DFT results

GeBi2Te4 in R-3m; TASK; electron effective mass 0.22 m_e
ScGe2TaO8 in I-4m2, #119; r2SCAN; electron effective mass 1.80 m_e
Ca3PbSe4 in Imma; TM (remark: doubtful); electron effective mass 0.26 m_e
KLa2CuSe4 in Cmcm, #63; r²SCAN+rVV10; electron effective mass 0.75 m_e
Ag2ZnSiS4 in I-4; mBEEF; electron effective mass 0.24 m_e
RbClF6 in R-3m, #166; PBEsol (remark: doubtful); electron effective mass 2.05 m_e
K3Ca2USe6 in C2/m, #12; r²SCAN+rVV10; electron effective mass 6.70 m_e
CoV2O6 in Amm2; r²SCAN+U; electron effective mass 3.40 m_e